Simulation summary

1. La2Ni3AuAs4 (P-4m2): DFT (r2SCAN) hull distance 43 meV/atom, cohesive energy (E_coh) 4.53 eV per atom, DOS at E_F 0.40 per eV per atom, Sommerfeld parameter γ from the bare DOS at E_F 9.4 mJ/(mol K²), crystallographic density D_x 8.73 g/cm³, energy of formation including the spin-orbit interaction -0.858 eV per atom
2. La₂IrCuSn₄ intermetallic (Amm2, No. 38): DFT (r2SCAN) hull distance 9 meV/atom, cohesive energy (E_coh) 4.68 eV per atom, DOS at E_F 0.37 per eV per atom, Sommerfeld parameter γ from the bare DOS at E_F 7.04 mJ/(mol K²), crystallographic density D_x 8.44 g/cm³, energy of formation including the spin-orbit interaction -0.682 eV per atom